First-principles data

| formula | symmetry | method | remark | result |
|---|---|---|---|---|
| Na2In2GeSe6 | Cc | r²SCAN+rVV10 | - | volume of the conventional unit cell 1247 Å³; number of formula units Z 4 |
| Sr3Pt2Zn3 | Cmcm | DFT (r2SCAN) | - | volume of the conventional unit cell 786.9 Å³; number of formula units Z 4 |
| ordered Mg0.25Cd0.75S | P-43m, #215 | BEEF-vdW | - | volume of the conventional unit cell (8 atoms) 237.5 Å³; volume per atom 29.69 Å³ |
| Cu2Sb-type MnAlGe | - | hybrid DFT (HSE06) | doubtful | volume of the conventional unit cell 99.23 Å³; number of formula units Z 2 |
| Li11Ti24N36 | Cmm2, #35 | DFT (r2SCAN) | - | volume of the conventional unit cell (Z = 2) 1340 Å³ |
| BaAgSeF | P4/nmm, #129 | PET-OMAD-S+D3(BJ) (machine-learned potential) | - | volume of the conventional unit cell (Z = 2) 165.0 Å³ |
| LuB3O6 | Cc, #9 | DFT (r2SCAN) | - | volume of the conventional unit cell 430.8 Å³; number of formula units Z 4 |
| Mo3InSe3 | P63/m, #176 | DFT-PBEsol | - | volume of the conventional unit cell (14 atoms) 296.6 Å³ |